Simulation summary

r2SCAN+U gives K4Cr2O7 (C2) an electron density-of-states effective mass of 15 m0, an effective density of states for electrons at T = 300 K of 1.5e+21 per cm³, a gap to the next-higher conduction band in the same spin channel of 0.00 eV, a ΔE from CBM to opposite-spin CBM of 0.81 eV, a hole effective mass of 7.1 m0 and a density-of-states mass md* for holes of 4.2 m0.
PBEsol gives YZr2Rh4Zn (R-3m) a mean atomic volume of 16.7 Å^3/atom.
r2SCAN+rVV10 on a learned potential's paths gives antimony interstitial migration in indium(III) antimonide (InSb) (path: the easiest) a migration energy barrier of 0.19 eV.
r2SCAN+rVV10 gives BiSiTe₃ (#148) a bulk modulus K of 24 GPa.
r2SCAN+D3(BJ) gives PtS2Cl2 (C2/m) (+1.6% uniaxial strain along [010]) a frequency of the lowest Γ-point optical mode (negative values denote imaginary frequencies) of 103.4 cm-1.
r2SCAN+rVV10 with HSE06 band edges gives InSe(0001) (P6̄m2) on a RuSi(100) substrate a barrier height for holes going from the film to the substrate of -0.78 eV and a barrier height for electrons going from the substrate to the film of -0.37 eV.
r2SCAN+rVV10 predicts that WSe₂(0001) covered by hexagonal BN(0001) has an ideal work of separation of 0.35 J/m², a shortest nearest-neighbor distance across the interface of 3.47 Å and an interface dipole barrier of -0.21 eV.
r2SCAN+rVV10 predicts that C₉H₇IN₂O (#2) has a conduction-band effective mass of 5.50 m0.
r2SCAN predicts that calcite-type ytterbium borate (remark: the magnetic order is undecided) has a site magnetic moment (max.) of 0.93 μB, a net magnetization of 0.20 T and a magnetic energy difference ΔE = E_other − EFM (lowest-energy other order) of 0.0 meV per magnetic atom.
r2SCAN and r2SCAN+rVV10 predicts that K₂AgAs (#63) has a highest longitudinal-optic (LO) polar mode frequency of 241 cm-1.
r2SCAN+rVV10 predicts that Sr₆As₃O₂ (#139) has a bare Drude plasma energy of 1.57 eV, a smallest principal value of unscreened ħω_p of 0.71 eV, a lowest plasmon energy of 1.05 eV, a width of the transparent window on the high-energy side of the plasmon of 1.39 eV, a solar absorptance at zero transmittance of 77 % and a visible light transmission (VLT) through a 10 nm film of 88 %.
r2SCAN gives La₂ZnPtO₆ (#14) a Fröhlich polaron binding energy Ep (hole) of 152 meV and a large-polaron binding energy for electrons of 118 meV.
r2SCAN+rVV10 gives RbMgP (#129) an E above hull of 0.0 meV atom⁻¹, an atomisation energy per atom of 2.86 eV per atom and a ρ of 2.97 g/cm^3.
r2SCAN+rVV10 predicts that Na₂O(111) covered by LuNbO₄(010) has an ideal work of separation of 0.399 J/m², a shortest nearest-neighbor distance across the interface of 2.37 Å and an interface dipole barrier of 1.07 eV.
r2SCAN predicts that Au4SiSb (P-1) has an electronic density of states N(EF) with SO coupling of 0.28 per eV per atom.
r2SCAN predicts that Sr₂PdPt₃Zn₄ (#115) has a hyperbolic window width of 0.00 eV and an average imaginary part of the interband relative permittivity (800–2500 nm) of 37.